GGA-PBEsol gives AgCuIn2Te4 (I-42m) an optical reflectance for 589 nm light of 31.74 %, a real part of the complex refractive index at 589 nm of 3.180, an Im(ñ) at 589 nm of 1.078, a real part of the complex refractive index at 193 nm of 1.189 and an Im(ñ) at 193 nm of 2.078.